First-principles data

HSE06 run on orthorhombic lanthanum scandate (#62), N replacing O, site 8d at 0.2 0.55 0.7 finished: triple donor level (3+/2+) above Ev = 1.12 eV, triple donor level (3+/2+) below Ec = 4.73 eV, acceptor level (0/−) above Ev = 2.12 eV, acceptor level (0/−) below Ec = 3.72 eV
r2SCAN run on Sr4Sn4O11 (Pm) finished: ΔE(VB1–VB2) = 2.11 eV